Computed values

Formula & Space group & System & Method & Remark & Result \\
\hline
AuOsBr6 & C2/m & - & r2SCAN+rVV10 & - & magnetic moment per atom 0.00 μ_B/atom \\
Li$_{3}$SbS$_{4}$ & I4/mmm & at 3 GPa & hybrid DFT (HSE06) & - & computed VBM–CBM gap 0.00 eV \\
Sr5Sn3 & I4/mcm & - & HSE06 + SOC & - & n$_{i}$ at room temperature 4e+19 cm^-3; n$_{i}$ at 600 K 1.1e+20 cm^-3; n$_{i}$ at 900 K 2.1e+20 cm^-3 \\
Ti$_{4}$Mo$_{3}$Cu & Pmmm & - & DFT (r2SCAN) & - & ΔE$_{f}$ -0.07 eV atom⁻¹ \\
Mg2AuIn2 & I4/mmm & - & DFT (r2SCAN) & - & electronic density of states N(E$_{F}$) with SO coupling 0.35 per eV per atom \\
CdSnSSe & P$\bar{6}$m2 & - & PET-MAD-S 1.6 (machine-learned potential) & - & volume 23.9 A^3/atom \\
K3Na2TlF9 & P-3m1 & - & DFT (r2SCAN) & - & magnetic moment per atom 0.07 μ_B/atom \\
Hf$_{2}$TiPd$_{4}$As$_{4}$ & Pm & - & hybrid DFT (HSE06) & - & computed VBM–CBM gap 0.00 eV \\
NH4Cu(HSeO3)2Cl & Pnma & - & DFT (r2SCAN) & - & computed E$_{g}$^dir 1.79 eV \\
SrAu3Zn2 & Cmcm & - & DFT (r2SCAN) & - & 5d-projected electron count per Au site in the occupied bands 9.8; occupied Au 5d band center relative to the Fermi level -4.79 eV; 3d-projected electron count per Zn site in the occupied bands 10; occupied Zn 3d band center relative to the Fermi level -7.61 eV \\
BaLa$_{2}$SnTe$_{2}$ & P$\bar{3}$m1 & - & DFT (r2SCAN) & - & computed VBM–CBM gap 0.00 eV \\
Hf$_{3}$NiPd$_{3}$As$_{4}$ & Pm & - & DFT (r2SCAN) & - & minimum Ni–As interatomic distance 2.40 Å; minimum Pd–As interatomic distance 2.45 Å; minimum Hf–As interatomic distance 2.62 Å \\
Nb$_{3}$Ni$_{2}$ & I4/mmm & - & DFT (r2SCAN) & - & reflectance (λ = 450 nm) 57 %; reflectance (λ = 550 nm) 60 %; reflectance (λ = 633 nm) 58 %; reflectance (λ = 650 nm) 58 % \\
Rb$_{4}$CaU$_{3}$S$_{12}$ & Im$\bar{3}$m & - & r2SCAN + SOC & - & VB split-off energy 0.046 eV; VB spin splitting 0.00 meV; valence-band spin-splitting constant 0.00 eV Å; spin splitting of the conduction band 0.00 meV; conduction band spin splitting parameter α$_{c}$ 0.00 eV Å \\
MgZnB$_{24}$C$_{4}$ & Imm2 & - & DFT (r2SCAN) & - & volume 7.2 A^3/atom \\
Sr$_{2}$LuIrO$_{6}$ & P2$_{1}$/c & - & DFT (r2SCAN) & - & vibrational Helmholtz free energy at 50 K 54 meV per atom; vibrational Helmholtz free energy at 100 K 52 meV per atom; vibrational Helmholtz free energy at 200 K 39 meV per atom; vibrational Helmholtz free energy at 298 K 18 meV per atom; vibrational Helmholtz free energy at 600 K -84 meV per atom; vibrational Helmholtz free energy at 1000 K -277 meV per atom \\
Ca(BF$_{4}$)$_{2}$ & C2/m & - & r2SCAN+rVV10 & - & hull distance 53 meV per atom; atomisation energy per atom 5.43 eV atom⁻¹; D$_{calc}$ 2.99 g/cc \\
CaSnS$_{2}$ & P4/mmm & - & PET-OMat-S (machine-learned potential) & without LO-TO splitting & highest Γ-point phonon frequency 197 1/cm \\
Rb$_{2}$BeSe$_{2}$ & Ibam & - & r2SCAN+rVV10 & - & hull distance 0.0 meV per atom; atomisation energy per atom 3.42 eV atom⁻¹; D$_{calc}$ 3.89 g/cc \\
Hf$_{2}$Au$_{3}$Cu & - & slab model of the (110) surface, about 7 Å thick, with Hg for the outermost Au & DFT (PBEsol) & - & average nearest-neighbour interatomic distance 2.769 Å; thickness excluding van der Waals radii 5.872 Å; minimum distance d$_{min}$ from a substitution site to any atom in the rest of the slab 2.773 Å \\
rock-salt YN & Fm$\bar{3}$m & hole transport & HSE06 + SOC & - & Seebeck coefficient at 900 K and a carrier concentration of 1e+18 cm⁻³ 637 μV/K; Seebeck coefficient at 900 K and a carrier concentration of 1e+19 cm⁻³ 480 μV/K; Seebeck coefficient at 900 K and a carrier concentration of 1e+20 cm⁻³ 288 μV/K; Seebeck coefficient at 900 K and a carrier concentration of 1e+21 cm⁻³ 135 μV/K \\
In$_{3}$Sb$_{2}$ & P$\bar{3}$m1 & - & LDA (VWN) & - & computed VBM–CBM gap 0.00 eV \\
Lu$_{4}$O$_{4}$Se$_{3}$ & Amm2 & - & DFT (r2SCAN) & - & minimum Lu–O interatomic distance 2.16 Å; nearest-neighbour spacing d(Se–Se) 2.44 Å \\
Tl$_{2}$SnAs$_{2}$O$_{6}$ & P$\bar{3}$m1 & - & r2SCAN+rVV10 & - & ΔE$_{f}$ -1.37 eV atom⁻¹ \\